Computed values

compound, space group, theory, me*[001] [mₑ], conduction-band effective mass along b [mₑ], a-axis electron effective mass [mₑ]
GeO2, Pbcn, r2SCAN meta-GGA, 0.25, 0.26, 0.30